cooperite (PtS), shear strain of +2.25% between the [110] and [001] directions by PBEsol on HSE06 bands + SOC → mean mobility of electrons over crystal directions at room temperature 387.2 cm²/(V s)
GaBP2 (space group R3m), +0.5% biaxial strain in the (10-10) plane by PBEsol on HSE06 bands + SOC → mean mobility of electrons over crystal directions at room temperature 514.1 cm²/(V s), average electron mobility in the strained plane at room temperature 566.5 cm²/(V s), electron mobility perpendicular to the strained plane at room temperature 409.3 cm²/(V s), one-third of the trace of the hole mobility tensor at room temperature 612.1 cm²/(V s), average μh in the strain plane at room temperature 377.6 cm²/(V s)
RbBeAs (space group P-6m2) by PBEsol on HSE06 bands + SOC → mean mobility of electrons over crystal directions at room temperature 197.4 cm²/(V s), μe,ab (300 K) 190.7 cm²/(V s), electron mobility along the c axis at room temperature 210.6 cm²/(V s), one-third of the trace of the hole mobility tensor at room temperature 52.37 cm²/(V s), μh,ab (300 K) 77.09 cm²/(V s), μh along c at room temperature 2.910 cm²/(V s)